Compound	Space group	Functional	Result
K2MgNiF6	P4/mmm	r²SCAN+U shifted to the HSE06 gap	refractive index at 589 nm (E ⊥ c) 1.47; refractive index at 589 nm for light polarized along c 1.46
tetragonal YBiP2O8	#119	r²SCAN shifted to the HSE06 gap	refractive index at 589 nm (E ⊥ c) 1.85; refractive index at 589 nm for light polarized along c 1.93
C5H6NO3P	Pna21	r²SCAN+rVV10 shifted to the HSE06 gap	index of refraction along a at a wavelength of 589 nm 1.58; b-axis refractive index at 589 nm 1.82; refractive index at 589 nm for light polarized along c 1.81
monoclinic Lu(CH3ON)2(HCO2)3	#5	r²SCAN shifted to the HSE06 gap	refractive index for 589 nm light polarised at an angle of 25° to the a-axis 1.60; RI at 589 nm (44° from the c axis) 1.65; b-axis refractive index at 589 nm 1.65